Simulation summary

According to r²SCAN with HSE06 band edges, yttrium-site hafnium in cubic NaYRuH6 (F-43m) (in the growth that favours it most) has a formation energy (E_F = E_g/2) of 1.78 eV. According to r2SCAN, tetragonal NbRh3Al2 (P4/mmm) has an unsigned quadrupole coupling constant (QCC) of Al of 0.715 MHz and a highest zero-field quadrupole resonance frequency of the Al nuclei of 0.214 MHz.